compound & space group & theory & E(VB) − E(VB−1) [eV] \\
\hline
dilithium 4,4'-biphenyldicarboxylate (C$_{14}$H$_8$Li$_2$O$_4$) & - & r²SCAN+rVV10 & 0.00 \\
Sn(SeO$_3$)$_2$ & R3 & r²SCAN+rVV10 & 0.56 \\
Na$_3$NdHo$_2$Se$_6$ & C2/m & r²SCAN+rVV10 & 0.00 \\
Ag$_3$TaO$_4$ & C2/c & r2SCAN & 0.14 \\
RaMg$_2$As$_2$ & P$\bar{3}$m1 & r²SCAN+rVV10 & 0.00 \\
RbPm(SeO$_4$)$_2$ & P$\bar{3}$ & r2SCAN & 0.00 \\
C$_{10}$H$_{11}$NO$_4$ & P$\bar{1}$ & r²SCAN+rVV10 & 0.17 \\
Rb$_3$Pb$_2$PaO$_6$ & P$\bar{3}$m1 & r2SCAN & 0.21 \\
NaSr$_2$BiS$_4$ & Imma & r²SCAN+rVV10 & 0.02 \\
ordered Cs$_{0.25}$Rb$_{0.75}$Au & R$\bar{3}$m & r2SCAN & 1.67 \\
InNb(PO$_4$)$_2$ & C2/m & r2SCAN & 0.99 \\
La2CuScTe5 & Cmc21 & r²SCAN+rVV10 & 0.18 \\
La$_2$TeO$_6$ & P2$_1$2$_1$2$_1$ & r2SCAN & 0.00 \\
sulvanite Cu3NbSe4 & P-43m & r2SCAN & 0.00 \\
CsNa$_2$NbO$_4$ & I$\bar{4}$2m & r2SCAN & 0.00 \\
InTe & P-6m2 & r²SCAN+rVV10 & 0.94 \\
NaDyS$_2$ & R$\bar{3}$m & r2SCAN & 0.00 \\
Ag2S3 & Fdd2 & r²SCAN+rVV10 & 0.51 \\
C$_7$H$_5$Br$_2$O$_2$Re & P2$_1$/m & r²SCAN+rVV10 & 0.00 \\
Pr$_3$CCl$_5$ & C2/c & r²SCAN+rVV10 & 0.00 \\
LaTaS4 & I41/amd & r²SCAN+rVV10 & 0.24 \\
SrPbGeO4 & P212121 & r2SCAN & 0.00 \\
Cs$_3$Pr$_2$NdSe$_6$ & C2/m & r²SCAN+rVV10 & 0.00 \\
BiBO$_3$ & P2$_1$/c & r2SCAN & 0.57 \\
Ba$_2$InO$_3$I & P4/nmm & r²SCAN+rVV10 & 0.00 \\
C$_6$H$_7$BrO$_4$ & P$\bar{1}$ & r²SCAN+rVV10 & 0.00 \\
PbReO$_4$I & Pmn2$_1$ & r2SCAN & 0.00 \\
Na2LiAlH6 & R-3 & r2SCAN & 1.90 \\
Ag$_8$SF$_6$ & R$\bar{3}$ & r2SCAN & 0.31 \\
ZrHSeI & R3m & r²SCAN+rVV10 & 0.75 \\
cubic antiperovskite Ba$_3$AsN & - & r²SCAN+rVV10 & 0.00 \\
PrGeBO$_5$ & P3$_1$ & r2SCAN & 0.03 \\